DFT results

NiSrF₅ (C2/c, No. 15) was studied in r2SCAN+U shifted to the HSE06 gap, where its n(0) equals 1.53, its high-frequency dielectric constant equals 2.36, its refractive index n (λ = 589 nm) equals 1.56, its long-wavelength refractive-index anisotropy equals 0.099, its birefringence Δn at 589 nm equals 0.107 and its V-number equals 30.

Within r2SCAN+rVV10, C2H3CuN4 (P21/c) is found to have a ΔE_hull of 147 meV atom⁻¹, an energy of cohesion of 4.60 eV atom⁻¹ and a ρ of 2.69 g/cm³.

Sᵢ diffusion in diamond-cubic carbon (q=0) was studied in HSE06, where its energy barrier for migration in three dimensions equals 3.88 eV.

Within r2SCAN, disilver selenide (I4₁32, No. 214) is found to have a ρ of 7.80 g/cm³, an energy above the convex hull of competing phases of -58 meV atom⁻¹ and an energy of cohesion of 2.89 eV atom⁻¹. Experiment gives Ag2Se (P212121) a density of 8.187 g/cm³ and a cohesive energy of 2.91 eV per atom (heats of formation).

Ag3VSeS3 (R3m) (at 300 K) was studied in r2SCAN+rVV10, where its 50% thermal conductivity accumulation frequency at 100 nm grain size equals 23 cm⁻¹ and its 90% thermal conductivity accumulation frequency at 100 nm grain size equals 53 cm⁻¹.

PdY₂Te (R3m, No. 160) was studied in r2SCAN+rVV10, where its orbital-resolved DOS at EF for Y 4d (eV⁻¹ per Y atom) equals 0.47, its orbital-resolved DOS at EF for Pd 4d (eV⁻¹ per Pd atom) equals 0.061, its orbital-resolved DOS at EF for Te 5s (eV⁻¹ per Te atom) equals 0.004 and its orbital-resolved DOS at EF for Te 5p (eV⁻¹ per Te atom) equals 0.056.

Within r2SCAN+rVV10, a film of MgAl₂O₄(110) [Fd3̄m] on NiFe₂O₄(010) [Imma] [spinel (110)], lattice match 2 is found to have a work of separation of 4.02 J/m², a closest atomic contact across the interface of 1.93 Å and an interface dipole barrier of -0.0671 eV.

Within r2SCAN+rVV10, Cs2K3AuP2 (P63/mmc) is found to have a ΔE_hull of 0.0 meV atom⁻¹, an energy of cohesion of 2.39 eV atom⁻¹, a ρ of 3.81 g/cm³ and a spin-orbit-corrected formation energy per atom of -0.493 eV atom⁻¹.